- 4H-SiC, Ga_Si–As_Si complex: DFT-HSE06 (remark: shallow levels aren't counted) only stable charge state 0 e
- monoclinic Sc4Rh2Pt3 (C2/m, monoclinic): DFT-r2SCAN Im ε_inter at ħω = 3 eV 14, Im ε_inter at ħω = 5 eV 12
- Mn2CoAl3 (P4/mmm): DFT-r2SCAN electric field gradient Vzz at Mn 4.39 ×10²¹ V/m², electric field gradient asymmetry η at the manganese nucleus 0.00, Mn quadrupolar coupling constant CQ (absolute value) 35.0 MHz, highest NQR transition frequency for Mn 10.5 MHz, electric field gradient Vzz at Co 1.59 ×10²¹ V/m², electric field gradient asymmetry η at the cobalt nucleus 0.00
- orthorhombic La4PtCu3 (Pmm2, orthorhombic): DFT-r2SCAN magnetic moment 0.03 μB/atom
- monoclinic C5H8N4O4 (Cc, monoclinic), at a pressure of 6 GPa: MGGAC directional harmonic mean hole mass ⟨1/mh*⟩⁻¹ 2.382 m_e
- NiNb8Si2Te8 (I222): r²SCAN+rVV10 K0 40 GPa
- monoclinic WPd2Au2 (Cm, monoclinic): MS-B86bl density of states N(E) averaged over approximately EF ± 0.4 eV 0.560 states/eV per atom
- monoclinic SrAuO2 (C2/m, monoclinic): mBJ calculated Eg (direct) 2.460 eV
- KCeMgBr6 (P-31c): DFT-HSE06 largest sphere-integrated Ce moment magnitude 0.99 μB
- monoclinic Sr2AcBiO6 (P21/c, monoclinic): DFT-r2SCAN nearest-neighbour Bi–O distance 2.10 angstrom, nearest-neighbour Ac–O distance 2.43 angstrom, nearest-neighbour Sr–O distance 2.51 angstrom
- Sc3CoC4/GaAs(001) stack: r²SCAN with HSE06 band edges (remark: this method failed its lab check) Ec − EF at the interface 0.56 eV, EF − Ev at the interface 0.66 eV
- monoclinic CdBiSb (C2/m, monoclinic), Mössbauer hyperfine parameters of 121Sb: r²SCAN+rVV10 Sb IS vs. InSb -1.97 mm/s, Sb Mössbauer quadrupole coupling constant e²qQ -1.42 mm/s, electric field gradient Vzz at Sb 3.24 ×10²¹ V/m², electric field gradient asymmetry η at the antimony nucleus 0.95